DFT results

## cubic O<sub>3</sub>Tl<sub>2</sub>
r²SCAN results
cell volume: 1192 Å³
number of formula units Z: 16

## La2OsIrSi4 [Amm2]
OFR2 results
cell volume: 301.2 Å³
number of atoms in the cell: 16
volume per atom: 18.82 Å³

## GeNiSiY [Cmcm, no. 63]
r²SCAN results
cell volume: 268.3 Å³
number of atoms in the cell: 16
volume per atom: 16.77 Å³

## RuSeTe [P2<sub>1</sub>3, no. 198]
WC results
cell volume: 242.0 Å³
number of atoms in the cell: 12
volume per atom: 20.16 Å³

## Hf<sub>2</sub>Mo<sub>3</sub>N<sub>5</sub> [R-3m, no. 166]
MACE-MPA-0 (machine-learned potential) results
cell volume (hexagonal axes, 30 atoms): 331.2 Å³
volume per atom: 11.04 Å³

## PdBi [P63/mmc]
PBEsol results
cell volume (4 atoms): 91.97 Å³

## fluorite-type SnO2 [Fm-3m]
PBE results
cell volume (12 atoms): 136.5 Å³

## HfIrLiPb [F-43m, no. 216]
LDA results
cell volume: 264.5 Å³
number of formula units Z: 4

## Ga<sub>3</sub>Rh<sub>4</sub>Sc [R-3m, no. 166]
HSE06 results
cell volume (hexagonal axes, 24 atoms): 338.3 Å³

## K<sub>3</sub>Sb [P6<sub>3</sub>/mmc, no. 194]
LDA results
cell volume: 312.3 Å³
number of atoms in the cell: 8

## C<sub>7</sub>Si<sub>2</sub>Ti<sub>2</sub>W<sub>3</sub> [R3m, no. 160]
PBEsol results
cell volume (hexagonal axes, Z = 3): 506.8 Å³
volume per atom: 12.07 Å³

## Li<sub>2</sub>SSe<sub>3</sub>SiSr [Cm, no. 8]
MACE-MPA-0 (machine-learned potential) results
cell volume (Z = 2): 368.5 Å³

## C4H6As10 [P21/c]
r2SCAN+D3(BJ) results
cell volume: 696.6 Å³
number of atoms in the cell: 40
volume per atom: 17.42 Å³

## Cu<sub>2</sub>KS<sub>2</sub> [P-3m1, no. 164]
rev-vdW-DF2 results
cell volume (Z = 1): 95.85 Å³
volume per atom: 19.17 Å³

## Al<sub>8</sub>Ge<sub>7</sub>O<sub>28</sub>Sn [P1, no. 1]
HSE06 results
cell volume: 516.6 Å³
number of formula units Z: 1

## BiO<sub>6</sub>Sb<sub>2</sub>Zr<sub>6</sub> [Fmmm, no. 69]
MACE-MPA-0 (machine-learned potential) results
cell volume (Z = 4): 960.6 Å³

## Cr<sub>8</sub>MoV<sub>2</sub> [C2/m, no. 12]
r²SCAN results
cell volume (22 atoms): 290.2 Å³

## Ru<sub>4</sub>Sn<sub>2</sub>TiZr [P4/mmm, no. 123]
HSE06 results
cell volume: 126.0 Å³
number of atoms in the cell: 8

## Na<sub>3</sub>O<sub>4</sub>P [P-43m, no. 215]
r²SCAN results
cell volume: 107.4 Å³
number of atoms in the cell: 8
volume per atom: 13.43 Å³

## Ag<sub>3</sub>Cl<sub>6</sub>Fe [R-3, no. 148]
r2SCAN+rVV10 results
cell volume (hexagonal axes, Z = 3): 656.7 Å³

## Co<sub>3</sub>Mn<sub>4</sub>Ni<sub>3</sub>Si<sub>2</sub> [P-6m2, no. 187]
r²SCAN results
cell volume (Z = 1): 144.7 Å³
volume per atom: 12.06 Å³

## Hg3STe2 [Cmc21]
Stillinger-Weber (force field) results
cell volume (Z = 4): 732.2 Å³

## Br<sub>4</sub>CrLi [I-4, no. 82]
r²SCAN results
cell volume (12 atoms): 371.3 Å³

## Cu<sub>2</sub>HfSc [Pm, no. 6]
PBE results
cell volume: 69.51 Å³
number of atoms in the cell: 4

## Mn3Fe6Co2Ni4 [P-1]
MEAM (force field) results
cell volume (Z = 1): 174.3 Å³

## MgO<sub>7</sub>S<sub>2</sub> [P-1, no. 2]
PBEsol results
cell volume: 272.5 Å³
number of formula units Z: 2
volume per atom: 13.63 Å³

## Ca7Ta16TeO48 [I4/mmm]
r2SCANh results
cell volume: 1869 Å³
number of atoms in the cell: 144

## ZrNb3Ta2Au4 [Amm2]
HSE06 results
cell volume: 359.4 Å³
number of formula units Z: 2

## LaAgSeSO8 [P3m1]
PET-MAD-S 1.6 (machine-learned potential) results
cell volume: 189.4 Å³
number of atoms in the cell: 12

## H<sub>3</sub>NaNbO [P-1, no. 2]
PBE results
cell volume (12 atoms): 143.2 Å³
volume per atom: 11.93 Å³

## FeMnO<sub>6</sub>Y<sub>2</sub> [P31m, no. 157]
r2SCAN+U results
cell volume: 374.4 Å³
number of formula units Z: 3
volume per atom: 12.48 Å³

## CdCu<sub>2</sub>Te<sub>4</sub>Zr [Aem2, no. 39]
HSE06 results
cell volume (32 atoms): 988.9 Å³